DFT results

Within PBEsol, Ti<sub>3</sub>Ge<sub>2</sub> (space group P4/mbm) is found to have an average formation energy E<sub>f</sub> for a vacancy set of 2.40 eV.

VMo5 (space group Cmmm) was studied in LDA, where its average formation energy E<sub>f</sub> for a vacancy set equals 3.39 eV.